With r2SCAN+rVV10, we obtain for ZrTe (space group P4/nmm, no. 129) a N(EF) with SOC of 0.36 per eV per atom. With r²SCAN, we obtain for the 121Sb Mössbauer parameters of Ca₂Sb₂O₆(O₂) (space group P1̄, no. 2) a Sb isomer shift relative to InSb of 7.58 mm/s, a nuclear quadrupole coupling constant of antimony of 5.12 mm/s, a principal EFG component Vzz at the Sb site of -11.7 ×10²¹ V/m² and a quadrupole asymmetry parameter for antimony of 0.45. With r2SCAN + spin-orbit coupling, we obtain for SrCu₄Sn₂ (space group I4/mcm, no. 140) (remark: The undoped crystal's own electrons and holes change the coefficient by 10 μV/K or more up to 10²¹ per cm³ at 300 K, up to 10²¹ at 600 K and up to 10²¹ at 900 K, and the second set's often at heavier doping and lower temperature too. Those values, of which some even have their sign reversed, hang on the overlap, and on giving electrons and holes the same relaxation time. r2SCAN can close a real gap) a Seebeck coefficient S (undoped, DOS scattering, 300 K) of -10 μV K⁻¹, a Seebeck coefficient S (undoped, DOS scattering, 600 K) of -15 μV K⁻¹ and a Seebeck coefficient S (undoped, DOS scattering, 900 K) of -19 μV K⁻¹. Calculations on K3Ce2AcS6 (space group C2/m) with r2SCAN+rVV10 shifted to the HSE06 gap yield a direct absorption onset at α = 1 μm⁻¹ of 3.20 eV, a calculated optical absorption onset relative to Eg of 0.03 eV, a direct absorption onset at α = 10 μm⁻¹ of 5.43 eV, a direct absorption coefficient at 589 nm of 0.00 per μm and a photovoltaic efficiency limit of a 0.5 μm film from direct optical transitions of 2.1 %. With r²SCAN, we obtain for Sc₄Au₃Al (space group R3̄m, no. 166) a Drude plasma energy ħΩ_p of 3.67 eV, an rms electron group velocity at EF of 4.32 ×10⁵ m/s, a figure of merit ρ0λ of 16.7 ×10⁻¹⁶ Ω m², a lowest free-carrier plasma energy of 2.79 eV, a maximum Drude plasma frequency of 4.04 eV and a resistivity × MFP along the best axis of 14.2 ×10⁻¹⁶ Ω m². Calculations on Sr₂CoO₂Cl₂ (space group I4/mmm, no. 139) with r2SCAN+U yield an energy above the convex hull of 0.0 meV/atom and a mass density of 4.47 g cm⁻³. With r2SCAN with HSE06 band edges, we obtain for Y on Sr's site in Sr(NO3)2 (space group Pa-3) a no-phonon line energy for hole trapping by the defect in charge state 0 of 4.22 eV, a relaxation energy E_rel (hole capture, initial charge 0) of 2.24 eV, an average vibrational quantum for hole capture by a center of charge 0 of 80 meV, a classical barrier for nonradiative hole capture in charge state 0 of 0.44 eV, a PL band maximum ħω_max for radiative capture of a VBM hole in charge state 0 of 1.98 eV and a full width at half maximum of the emission band at 300 K for hole capture at charge 0 of 1.04 eV. With r2SCAN+rVV10, we obtain for the (010) facet of mullite-type Al₅O₆(BO₃) an E_vac − E_VBM of 7.48 eV. Calculations on ScPtSi (space group Pnma) with r²SCAN yield a directionally averaged linear thermal expansion coefficient αL at 1000 K of 9.6 10⁻⁶/K and a directionally averaged linear thermal expansion coefficient αL at 1300 K of 9.7 10⁻⁶/K. With r²SCAN, we obtain for Ba₃Sr₃In₂Ga (space group P6̄2m, no. 189) a principal EFG component Vzz at the Ga site of 2.55 ×10²¹ V/m², a quadrupole asymmetry parameter for gallium of 0.00, an unsigned quadrupole coupling constant (QCC) of Ga of 10.6 MHz and a highest NQR transition frequency for Ga of 5.28 MHz. Calculations on V3Ni4Si4 (space group Immm) with r²SCAN yield a largest sphere-integrated spin magnetisation of 1.97 μ_B. With r²SCAN, we obtain for LaRuIn₂ (space group Cmcm, no. 63) an average QTAIM charge of La of 1.25 e, an average QTAIM charge of Ru of -1.07 e and an average QTAIM charge of In of -0.09 e.